Computed values

Ba$_{2}$Ca$_{2}$P$_{2}$Se in I4/mmm | r2SCAN + SOC (remark: The undoped crystal's own electrons and holes change the coefficient by 10 μV/K or more up to 10¹⁸ per cm³ at 600 K and up to 10¹⁹ at 900 K, and the second set's often at heavier doping and lower temperature too. Those values, of which some even have their sign reversed, hang on the gap, and on giving electrons and holes the same relaxation time. r2SCAN usually makes a gap too narrow. HSE06 gives these bands a gap of 1.00 eV) | intrinsic Seebeck coefficient at 600 K with DOS scattering -496 μV/K | intrinsic Seebeck coefficient at 900 K with DOS scattering -349 μV/K